Calculated properties

## AcPaMo2O8 (I-4)
r2SCAN+U results
volume of the conventional unit cell: 322.1 Å³
number of atoms in the cell: 24
volume per atom: 13.42 Å³

## Cs2Ag2PtTe3 (P21/m)
DFT (r2SCAN) results
volume of the conventional unit cell (Z = 2): 530.4 Å³